Computed values

Crystal, Space group, Case, Method, Remark, Result, measured
FeIr2Pt, "I-4m2, No. 119", -, DFT-r2SCAN, -, partial DOS of Fe 3d states at E_F per eV and Fe atom 0.52; partial DOS of Ir 5d states at E_F per eV and Ir atom 0.71; partial DOS of Pt 5d states at E_F per eV and Pt atom 0.36, -
V2O2BrCl, "Pmm2, No. 25", -, r²SCAN+U+rVV10, -, in-plane conduction-band effective mass 3.1 m_e; n-type DOS effective mass 8.5 m_e; N_c at room temperature 6.2e+20 cm⁻³; energy difference from the first conduction band to the next with the same spin 0.06 eV; hole eff. mass 3.7 m_e; in-plane hole effective mass 2.5 m_e, -
Ba4PdP2, "I-42d, No. 122", at T = 300 K, r²SCAN+rVV10, -, 100 × F_cubic/F_harmonic at classical thermal displacements 20; % of heat-carrying phonon scattering from 4ph processes 9; coherences' conductivity κ_C as a percentage of total lattice thermal conductivity 12, -
MgCd2Se2S, Cmc21, Cr on Mg's site, r²SCAN+rVV10 with HSE06 band edges, -, "zero-phonon line energy E_ZPL for capture of an electron by the defect with charge +1 1.26 eV; relaxation energy E_rel (electron capture, initial charge +1) 0.35 eV; ⟨ħω⟩ (e⁻ capture, initial q = +1) 27 meV; lower-bound Huang-Rhys factor for capture of an electron by the defect with charge +1 12.8; classical electron capture barrier for charge state +1 0.61 eV; free-to-bound emission peak (radiative electron capture, initial q = +1) 0.92 eV", -
monoclinic ZrO2, P21/c, Ga on Zr's site next to Ta on Zr's site, DFT-HSE06, some electrons of Ga_Zr–Ta_Zr(-3) may be the host's own, "complex binding energy (Fermi energy at the conduction band edge, > 0 is attractive) 0.19 eV", -
ZrC(100)/1L-SnO junction, -, -, r²SCAN+rVV10 with HSE06 band edges, "this method failed a lab check: a barrier's change between two contacts, against spectra", Φ_Bn 1.90 eV; Φ_Bp 2.09 eV, -
LaCoNiAs2, "I-4m2, No. 119", -, DFT-HSE06, doubtful, lowest zone-center optical phonon frequency (negative if imaginary) 97.13 cm^-1, -
P6_3/mmc Sr(0001)/R-3m Ba3As2O8(0001) stack, -, -, r²SCAN+rVV10, this method failed a lab check: work of separation, work of separation W_sep 0.40 J m⁻², -
α-Ta2C, -, -, vdW-DF2, -, formation energy -0.48 eV per atom, formation enthalpy = -202.92 kJ/mol (298 K)
TiCuGe, "Pnma, No. 62", -, DFT-r2SCAN, -, absorptive part of the interband relative permittivity at 0.5 eV 50; absorptive part of the interband relative permittivity at 0.75 eV 23; absorptive part of the interband relative permittivity at 1 eV 24; absorptive part of the interband relative permittivity at 1.25 eV 29; absorptive part of the interband relative permittivity at 1.5 eV 26; absorptive part of the interband relative permittivity at 2 eV 19, -
Pt(111) on YTaO4(−111) (M′-fergusonite structure), -, -, r²SCAN+rVV10, this method failed a lab check: a work of adhesion's change between two substrates, work of separation W_sep 1.09 J m⁻²; metal–substrate work of adhesion W_a (not exceeding 2σ_metal) 1.09 J m⁻²; Young contact angle θ_Y 119 °, -
BiWO4F, "C2/m, No. 12", -, DFT-r2SCAN, -, theoretical E_gap 4.53 eV, -
Ga2Te3, "Pnnm, No. 58", -, r²SCAN+rVV10, -, net magnetic moment μ 0.00 μB per atom, -
KPuCl6, "C2/m, No. 12", -, r²SCAN+rVV10, -, Bader volume averaged over K sites 23.2 Å^3; Bader volume averaged over Pu sites 16.6 Å^3; Bader volume averaged over Cl sites 32.4 Å^3, -
Fe3Al13, "R3c, No. 161", "Al–Fe antisite pair, charge: 0", DFT-r2SCAN, -, formation energy of a close antisite pair 0.99 eV, -
Li3Pb2PaS6, C2/m, -, DFT-r2SCAN, -, n-type DOS effective mass 14 m_e; N_c at room temperature 1.4e+21 cm⁻³; splitting between the lowest and second-lowest conduction bands 0.14 eV; hole eff. mass 0.51 m_e; valence-band density-of-states effective mass 0.60 m_e; effective density of states in the valence band at room temperature 1.2e+19 cm⁻³, -
Cs3BaTc2O8, "P-3m1, No. 164", -, DFT-r2SCAN, -, distance between the nearest technetium and oxygen atoms 1.75 Å; distance between the nearest barium and oxygen atoms 2.64 Å; distance between the nearest cesium and oxygen atoms 2.87 Å, -
Fddd SrN6(001) on Fd-3m Si(110), -, -, r²SCAN+rVV10, -, work of separation W_sep 0.967 J m⁻²; minimum distance across the interface d_min 1.78 Å; interface dipole -0.136 eV, -
WFe5, "P-62m, No. 189", -, DFT-r2SCAN, -, volume per atom 10.9 Å³ per atom, -
neptunocene (C16H16Np), -, -, r²SCAN+rVV10 shifted to the HSE06 gap, -, theoretical E_onset − E_g 1.07 eV; lowest photon energy with direct absorption coefficient α_dir ≥ 10 μm⁻¹ 3.80 eV; coefficient of direct absorption for 589 nm light 0.00 per μm; ideal solar conversion efficiency of a 0.5 micron thick PV cell without phonon-assisted absorption 1.2 %, -
Mg3Ir3Ga2B, "P-62m, No. 189", -, DFT-r2SCAN, -, CIE L* 74; CIE a* -3; b* (CIELAB color) -2; CIELAB chroma C* 4, -
"F-43m BAs(110) grown on Fd-3m Ge(110), coincidence cell 4", -, -, r²SCAN+rVV10 with HSE06 band edges, -, valence band offset E_v(film) − E_v(substrate) -0.219 eV; conduction band offset E_c(film) − E_c(substrate) 0.864 eV, -
Tl2UCl6, "P2_1/c, No. 14", -, r²SCAN+U, -, μ_U 1.88 μB, -
Hf2MnPt9, "P4/mmm, No. 123", -, DFT-r2SCAN, -, shear modulus of elasticity 99.6 GPa; modulus of elasticity 262 GPa; Poisson's ratio ν 0.32; volumetric mass density 19.1 g/cc; inverse volume compressibility 240 GPa; universal anisotropy index A^U 0.40, -